1. gold(III) phosphate (AuPO4) (#15), at 300 K: DFT-r2SCAN frequency at which the normalised accumulated lattice thermal conductivity reaches 50% 48 1/cm, frequency at which the normalised accumulated lattice thermal conductivity reaches 90% 139 1/cm
2. TeAsBr (#186), on the lattice of TeAsCl: rVV10 lowest q = 0 optical phonon frequency ν_opt (minus sign if imaginary) 35.63 1/cm
3. sodium rhodium silicide (Na2Rh12Si7) (#174): DFT-r2SCAN magnetic moment per atom 0.00 Bohr magnetons per atom
4. intermetallic Ti3Sn (#221): DFT-r2SCAN average volume per atom 18.4 Å^3/atom
5. ordered GeSe0.75Te0.25 (#11): mBEEF m_h* (harmonic average over directions) 0.505 m_0
6. intermetallic Mn2Fe3Pt3 (#166): DFT-PBEsol (remark: not the ground state) DOS within ~0.2 eV of E_F 1.011 states/eV per atom, spin polarisation in the vicinity of the Fermi level -1.82 %, maximum atom-resolved spin moment 3.260 μB
7. ScPt2 (C2/m): DFT-r2SCAN (remark: metallic, and in good metals electrons carry most of the heat) Pugh's ratio B/G 2.44, longitudinal acoustic velocity 4.41 km s⁻¹, v_t 2.27 km s⁻¹, Debye sound velocity v_D 2.54 km s⁻¹, characteristic Debye temperature Θ 298 K, lower limit of lattice thermal conductivity 0.77 W/(m K)
8. copper mercury aluminum telluride (CuHg2AlTe4) (#31), vacancy on the copper sublattice, in the growth that favours it most: r2SCAN+rVV10 with HSE06 band edges defect formation energy of the 0 charge state for E_F at the valence band edge 0.41 eV, defect formation energy of the -1 charge state for E_F at the valence band edge 0.45 eV